Computed values

Formula & Space group & Method & Softest optical mode frequency at q = 0 (negative if unstable) [cm-1] & Orientationally averaged electronic relative permittivity εr,∞ & Zero-frequency electronic refractive index (directional average) & Linear birefringence (e-ray index minus o-ray index) \\
\hline
LiH3N3C3O3Cl & No. 160 & PBEsol & 48.52 & 2.594 & 1.611 & -0.297 \\